We ran r²SCAN+rVV10 on the rubidium scandium plutonium sulfide Rb3ScPu2S6 (C2/m) and found that its E above hull is 10 meV atom⁻¹, its cohesive energy per atom is 4.68 eV/atom, its crystal density is 5.05 g/cm3 and its formation enthalpy with spin-orbit coupling is -1.955 eV/atom.
We ran r²SCAN+U on the cesium uranium bromide CsUBr5 (C2/c) and found that its E above hull is 39 meV atom⁻¹ and its crystal density is 4.51 g/cm3.
We ran r²SCAN+U+rVV10 on the lead cadmium manganese bromide PbCdMn2Br8 (P2/m) and found that its E above hull is 61 meV atom⁻¹, its crystal density is 5.07 g/cm3 and its formation enthalpy with spin-orbit coupling is -1.067 eV/atom.
When RbCdScCl6 (P-31c) is calculated with r²SCAN+rVV10, the E above hull is 25 meV atom⁻¹, the cohesive energy per atom is 3.70 eV/atom and the crystal density is 2.79 g/cm3.
We ran r2SCAN meta-GGA on TlSnF7 (P21/c) and found that its E above hull is 0.0 meV atom⁻¹, its cohesive energy per atom is 3.66 eV/atom, its crystal density is 6.01 g/cm3 and its formation enthalpy with spin-orbit coupling is -2.366 eV/atom.
We ran r2SCAN meta-GGA on TlMgF3 (Pm-3m) and found that its E above hull is 0.0 meV atom⁻¹, its cohesive energy per atom is 4.36 eV/atom, its crystal density is 6.98 g/cm3 and its formation enthalpy with spin-orbit coupling is -3.030 eV/atom.
We ran r²SCAN+U+rVV10 on the tin vanadium chloride SnVCl6 (P-31c) and found that its E above hull is 0.0 meV atom⁻¹, its crystal density is 3.18 g/cm3 and its formation enthalpy with spin-orbit coupling is -1.338 eV/atom.
When BaCo2O7Si2 (C2/c) is calculated with r²SCAN+U, the E above hull is 0.0 meV atom⁻¹ and the crystal density is 4.41 g/cm3.
When the rubidium cerium silver sulfide RbCeAgS3 (Cmcm) is calculated with r²SCAN+rVV10, the E above hull is 0.0 meV atom⁻¹, the cohesive energy per atom is 4.45 eV/atom and the crystal density is 4.59 g/cm3.
We ran r²SCAN+U on the rubidium potassium neptunium bromide RbKNpBr6 (P-31c) and found that its E above hull is 29 meV atom⁻¹ and its crystal density is 3.67 g/cm3.
We ran r2SCAN meta-GGA on the calcium ruthenium oxide Ca4RuO6 (R-3c) and found that its E above hull is 15 meV atom⁻¹, its cohesive energy per atom is 5.56 eV/atom and its crystal density is 4.25 g/cm3.
We ran r2SCAN meta-GGA on O8P2Sr3 (P21/c) and found that its E above hull is 99 meV atom⁻¹, its cohesive energy per atom is 5.75 eV/atom and its crystal density is 3.30 g/cm3. Experiment gives O8P2Sr3 (trigonal, R-3m) a density of 4.53 g/cm³.
When the thallium silver molybdenum chloride TlAg2MoCl6 (R-3) is calculated with r²SCAN+U+rVV10, the E above hull is 33 meV atom⁻¹, the crystal density is 4.48 g/cm3 and the formation enthalpy with spin-orbit coupling is -0.960 eV/atom.
When the strontium hafnium tin oxide Sr2HfSnO6 (P21/c) is calculated with r2SCAN meta-GGA, the E above hull is 0.0 meV atom⁻¹, the cohesive energy per atom is 6.10 eV/atom, the crystal density is 7.02 g/cm3 and the formation enthalpy with spin-orbit coupling is -3.075 eV/atom.
We ran r²SCAN+rVV10 on C14H18CdO12S2 (P-1) and found that its E above hull is 162 meV atom⁻¹, its cohesive energy per atom is 4.69 eV/atom and its crystal density is 2.11 g/cm3.
We ran r²SCAN+rVV10 on BiGd3I4O4 (Amm2) and found that its E above hull is 5 meV atom⁻¹, its cohesive energy per atom is 5.24 eV/atom, its crystal density is 7.17 g/cm3 and its formation enthalpy with spin-orbit coupling is -2.473 eV/atom.
We ran r²SCAN+U on the strontium nickel vanadium oxide SrNi2V2O8 (I41cd) and found that its E above hull is 0.0 meV atom⁻¹ and its crystal density is 4.67 g/cm3.
We ran r²SCAN+U on the radium neptunium oxide Ra3NpO6 (C2/m) and found that its E above hull is 0.0 meV atom⁻¹ and its crystal density is 8.58 g/cm3.
When the cesium plutonium niobium oxide CsPuNbO6 (Imma) is calculated with r2SCAN meta-GGA, the E above hull is 66 meV atom⁻¹, the cohesive energy per atom is 5.73 eV/atom, the crystal density is 6.05 g/cm3 and the formation enthalpy with spin-orbit coupling is -2.737 eV/atom.
We ran r2SCAN meta-GGA on the potassium lutetium tungsten oxide KLuW2O8 (C2/c) and found that its E above hull is 0.0 meV atom⁻¹, its cohesive energy per atom is 6.41 eV/atom, its crystal density is 7.64 g/cm3 and its formation enthalpy with spin-orbit coupling is -2.750 eV/atom.
We ran r²SCAN+rVV10 on P2S7U (Fddd) and found that its E above hull is 0.0 meV atom⁻¹, its cohesive energy per atom is 4.21 eV/atom, its crystal density is 3.39 g/cm3 and its formation enthalpy with spin-orbit coupling is -0.746 eV/atom.
When the potassium palladium gold oxide K5PdAuO2 (P4/mmm) is calculated with r²SCAN+rVV10, the E above hull is 95 meV atom⁻¹, the cohesive energy per atom is 2.87 eV/atom, the crystal density is 3.54 g/cm3 and the formation enthalpy with spin-orbit coupling is -0.788 eV/atom.
When the barium strontium arsenide Ba2SrAs2 (P-3m1) is calculated with r²SCAN+rVV10, the E above hull is 62 meV atom⁻¹, the cohesive energy per atom is 3.80 eV/atom and the crystal density is 4.73 g/cm3.
We ran r²SCAN+U on the lithium cerium iodide LiCeI3 (P21/m) and found that its E above hull is 15 meV atom⁻¹ and its crystal density is 4.54 g/cm3.
We ran r²SCAN+rVV10 on AgP2S6V (P2/c) and found that its E above hull is 0.0 meV atom⁻¹, its cohesive energy per atom is 3.90 eV/atom and its crystal density is 3.35 g/cm3.
We ran r²SCAN+U on O12P3V2 (P21/c) and found that its E above hull is 27 meV atom⁻¹ and its crystal density is 3.15 g/cm3.
We ran r2SCAN meta-GGA on Gd3TaO7 (C2221) and found that its E above hull is 0.0 meV atom⁻¹, its cohesive energy per atom is 7.26 eV/atom, its crystal density is 8.37 g/cm3 and its formation enthalpy with spin-orbit coupling is -3.630 eV/atom.
When the rubidium barium chromium oxide RbBaCrO4 (Pnma) is calculated with r²SCAN+U, the E above hull is 0.0 meV atom⁻¹ and the crystal density is 4.66 g/cm3.
When Am3NbO6 (P21/c) is calculated with r2SCAN meta-GGA, the E above hull is 11 meV atom⁻¹, the cohesive energy per atom is 6.12 eV/atom, the crystal density is 10.53 g/cm3 and the formation enthalpy with spin-orbit coupling is -3.082 eV/atom.
When Ba2PuO5 (C2/c) is calculated with r²SCAN+U, the E above hull is 0.0 meV atom⁻¹ and the crystal density is 6.91 g/cm3.
When Ba2O4Si (Pnma) is calculated with r2SCAN meta-GGA, the E above hull is 104 meV atom⁻¹, the cohesive energy per atom is 6.03 eV/atom and the crystal density is 4.65 g/cm3. Experiment gives it a density of 5.48 g/cm³ (Eu2+-activated phosphor).
We ran r2SCAN meta-GGA on rhombohedral B7ClO13Zn3 boracite and found that its E above hull is 0.0 meV atom⁻¹, its cohesive energy per atom is 5.94 eV/atom and its crystal density is 3.88 g/cm3.